{"formula": "GdLuScH3O3", "sg": "Imm2", "xc": "DFT (r2SCAN)", "density [g/cm³]": 6.99, "energy above competing phases [meV/atom]": 52, "cohesive energy [eV/atom]": 5.50}